First-principles data

Formula & Space group & Method & Density of states at the Fermi level [per eV per atom] \\
\hline
W2Ni6Ru & C2/m & r²SCAN & 0.75 \\
Cu6Zn3Ga2 & C2/m & r²SCAN & 0.20 \\
Zn₉Ag₂Ca & R3̄m & r²SCAN & 0.21 \\
SnGa₂ & P6₃/mmc & r²SCAN & 0.41 \\
YLa₂O₃ & P3̄m1 & r²SCAN & 0.48 \\
V₃O₂Te₄ & C2/m & r²SCAN+rVV10 & 0.48 \\
EuNiAl9 & P63/mmc & r²SCAN & 0.33 \\
Pt₂Rh₆Nb & C2/m & r²SCAN & 1.01 \\
Al₃ZnZr₂ & P6₃/mmc & r²SCAN & 0.50 \\
BiPdSb & P2₁3 & r²SCAN & 0.35 \\
CeZn & Pm-3m & r²SCAN & 1.50 \\
MnZrGe & Pnma & r²SCAN & 0.26 \\
Cu₂ScLaSi₂ & P3̄m1 & r²SCAN & 0.34 \\
Pd₂Sr₂Ge & Fdd2 & r²SCAN & 0.10 \\
Cu₂Pt₂La₃Si₄ & Immm & r²SCAN & 0.64 \\
Au₆ScY₅ & Immm & r²SCAN & 0.53 \\